LiNp₂MoO₈ (Cmmm) by r²SCAN -> electron mass (along a) 1.1 m_e, electron mass (along c) 1.4 m_e, electron mass (along b) 2.6 m_e
Fr₂AgCoF₆ (Immm) by r2SCAN+U -> electron mass (along c) 23 m_e
Ag4ClF3 (Pmmn) by r²SCAN -> electron mass (along b) 0.37 m_e, electron mass (along a) 0.38 m_e, electron mass (along c) 0.38 m_e
AgCuMgF₆ (P3̄1c) by r²SCAN -> electron mass (in the ab plane) 6.0 m_e
AgZnPO4 (P21) by r²SCAN -> electron mass (at 2° from the normal to the bc plane) 0.43 m_e, electron mass (at 2° from c) 0.45 m_e, electron mass (along b) 0.46 m_e
Zn4InGaO7 (P63/mmc) by r²SCAN -> electron mass (in the ab plane) 0.23 m_e, electron mass (along c) 0.23 m_e
Fe11Ga13O32 (P-1) by r2SCAN+U -> electron mass (at 2° from a) 1.8 m_e, electron mass (at 5° from the normal to the ac plane) 26 m_e
Sr2MnWO6 (C2/m) by r2SCAN+U -> electron mass (at 3° from c) 1.5 m_e, electron mass (along b) 2.4 m_e, electron mass (at 3° from the normal to the bc plane) 5.3 m_e
C13H9N3O6S4 (P-1) by r2SCAN+rVV10 -> electron mass (at 4° from the normal to the ab plane) 15 m_e, electron mass (at 9° from [1−10]) 20 m_e
ScHCl2 (P63/mmc) by r2SCAN+rVV10 -> electron mass (in the ab plane) 4.0 m_e, electron mass (along c) 2.5 m_e
C₂₈H₃₀N₄NiO₈ (P1̄) by r2SCAN+rVV10 -> electron mass (along a) 1.9 m_e
NaInCr2O8·2H2O (C2/m) by r²SCAN -> electron mass (along b) 3.5 m_e, electron mass (at 7° from the normal to the ab plane) 3.8 m_e, electron mass (at 7° from a) 5.7 m_e
BiCdInS₄ (Imma) by r2SCAN+rVV10 -> electron mass (along a) 0.20 m_e, electron mass (along b) 0.27 m_e, electron mass (along c) 0.31 m_e
CsCu₂I₃ (Cmcm) by r2SCAN+rVV10 -> electron mass (along a) 0.30 m_e, electron mass (along b) 0.32 m_e, electron mass (along c) 0.39 m_e
Cs3Pb2PaS6 (C2/m) by r2SCAN+rVV10 -> electron mass (at 8° from a) 15 m_e, electron mass (along b) 23 m_e, electron mass (at 8° from the normal to the ab plane) 32 m_e
Zr₂Ni₂AlSb (I4̄2d) by r²SCAN -> electron mass (in the ab plane) 0.68 m_e, electron mass (along c) 0.74 m_e